formula & symmetry & theory & gain of the lowest order found, collinear or not, over the try's own [meV per magnetic atom] & gain of a non-collinear order with the crystal held [meV per magnetic atom] & angle between the nearest spins that lie on no one line [°] & gain of a non-collinear order over the lowest collinear one [meV per magnetic atom] & gain of a non-coplanar order over the lowest flat or collinear one [meV per magnetic atom] & lead of the lowest order, collinear or not, over parallel spins [meV per magnetic atom] \\
\hline
iron indium oxide (Fe$_{4}$In$_{2}$O$_{9}$) & R$\bar{3}$c & r²SCAN+U & 3.8 & 4.8 & 132 & 3.8 & 0.0 & 201 \\